Q: What does PET-OMAD-S+D3(BJ) (machine-learned potential) give for CTe2 (space group R-3c, No. 167)?
A: The cell volume V (hexagonal axes, Z = 24) is 1619 Å³ and the volume per atom is 22.48 Å³.

Task: estimate the PET-OMAD-S (machine-learned potential) result for BPS4 (space group I-4, No. 82).
Answer: cell volume V 223.5 Å³ and number of atoms in the cell 12

Task: estimate the DFT-LDA result for CdMgPt2Al (space group I-4m2, No. 119).
Answer: cell volume V 173.4 Å³, number of atoms in the cell 10 and volume per atom 17.34 Å³

Task: estimate the mBEEF result for PdPtSb (space group F-43m, No. 216).
Answer: cell volume V (Z = 4) 230.7 Å³ and volume per atom 19.22 Å³